[r²SCAN] tetragonal Nb₇W (I4/mmm): electron occupation of the 4d subshell per niobium atom = 4.2, niobium 4d band centre (filled states only, Fermi level at zero) = -1.71 eV, electron occupation of the 5d subshell per tungsten atom = 4.9, tungsten 5d band centre (filled states only, Fermi level at zero) = -1.89 eV
[r²SCAN] monoclinic Y₂PdAu (P2₁/m): G = 27.5 GPa, E-modulus = 74.8 GPa, lateral contraction ratio ν = 0.36, ρ_calc = 8.64 g/cm3, bulk modulus B = 88.8 GPa, A^U = 0.34
[r2SCAN+rVV10] orthorhombic K₂CdCl₄ (Pbam): energy above the convex hull = 13 meV per atom, cohesive energy = 3.15 eV atom⁻¹, ρ_calc = 2.86 g/cm3
[r2SCAN with HSE06 band edges] Ba2MgSi2O7 (P-421m), K on Ba's site, in the growth that favours it most (remark: further charges may be stable): formation energy in the 0 charge state with the Fermi level at the valence band maximum = 1.37 eV, formation energy in the -1 charge state with the Fermi level at the valence band maximum = 2.93 eV